Calculated properties

## Ge₂Se₃ (R3̄m, No. 166)
r2SCAN+rVV10 results
rms atomic displacement of germanium per Cartesian direction at 298 K: 0.112 Å
rms atomic displacement of selenium per Cartesian direction at 298 K: 0.100 Å

## Ba3In2(PO4)4 (P21/c)
r2SCAN meta-GGA results
rms atomic displacement of barium per Cartesian direction at 298 K: 0.098 Å
rms atomic displacement of indium per Cartesian direction at 298 K: 0.074 Å
rms atomic displacement of phosphorus per Cartesian direction at 298 K: 0.077 Å
rms atomic displacement of oxygen per Cartesian direction at 298 K: 0.105 Å

## α-Nb₂C (Pnma, No. 62)
r2SCAN meta-GGA results
rms atomic displacement of niobium per Cartesian direction at 298 K: 0.052 Å
rms atomic displacement of carbon per Cartesian direction at 298 K: 0.061 Å

## BiNiO₃ (R3, No. 146)
r2SCAN+U results
rms atomic displacement of bismuth per Cartesian direction at 298 K: 0.070 Å
rms atomic displacement of nickel per Cartesian direction at 298 K: 0.072 Å
rms atomic displacement of oxygen per Cartesian direction at 298 K: 0.084 Å

## Ba₃Al₂P₄ (Pnma, No. 62)
r2SCAN+rVV10 results
rms atomic displacement of barium per Cartesian direction at 298 K: 0.107 Å
rms atomic displacement of aluminum per Cartesian direction at 298 K: 0.092 Å
rms atomic displacement of phosphorus per Cartesian direction at 298 K: 0.098 Å

## 3R-ZrCl₂
r2SCAN+rVV10 results
rms atomic displacement of zirconium per Cartesian direction at 298 K: 0.077 Å
rms atomic displacement of chlorine per Cartesian direction at 298 K: 0.091 Å

## LaRu2Ge2 (I4/mmm)
r2SCAN meta-GGA results
rms atomic displacement of lanthanum per Cartesian direction at 298 K: 0.083 Å
rms atomic displacement of ruthenium per Cartesian direction at 298 K: 0.067 Å
rms atomic displacement of germanium per Cartesian direction at 298 K: 0.071 Å

## 1T-PtS₂ (P3̄m1, No. 164)
r2SCAN+rVV10 results
rms atomic displacement of platinum per Cartesian direction at 298 K: 0.081 Å
rms atomic displacement of sulfur per Cartesian direction at 298 K: 0.090 Å

## marcasite-type CrSb₂
r2SCAN meta-GGA results
rms atomic displacement of chromium per Cartesian direction at 298 K: 0.082 Å
rms atomic displacement of antimony per Cartesian direction at 298 K: 0.087 Å

## CuScOS (P4/nmm)
r2SCAN meta-GGA results
rms atomic displacement of copper per Cartesian direction at 298 K: 0.146 Å
rms atomic displacement of scandium per Cartesian direction at 298 K: 0.086 Å
rms atomic displacement of oxygen per Cartesian direction at 298 K: 0.083 Å
rms atomic displacement of sulfur per Cartesian direction at 298 K: 0.105 Å

## Cu4CdZnSn2S8 (P-42m)
r2SCAN meta-GGA results
rms atomic displacement of copper per Cartesian direction at 298 K: 0.130 Å
rms atomic displacement of cadmium per Cartesian direction at 298 K: 0.120 Å
rms atomic displacement of zinc per Cartesian direction at 298 K: 0.110 Å
rms atomic displacement of tin per Cartesian direction at 298 K: 0.094 Å
rms atomic displacement of sulfur per Cartesian direction at 298 K: 0.099 Å

## K₃GaS₃ (P2₁/c, No. 14)
r2SCAN+rVV10 results
rms atomic displacement of potassium per Cartesian direction at 298 K: 0.186 Å
rms atomic displacement of gallium per Cartesian direction at 298 K: 0.124 Å
rms atomic displacement of sulfur per Cartesian direction at 298 K: 0.152 Å